Computed values

formula & space group & theory & result \\
\hline
SnPbSSe & R3m & PBE+SOC & volume of the unit cell (hexagonal axes, Z = 3) 327.3 Å³; volume per atom 27.27 Å³ \\
AlGaSeS & P3m1 & optB88-vdW & volume of the conventional unit cell 94.52 Å³; number of formula units Z 1 \\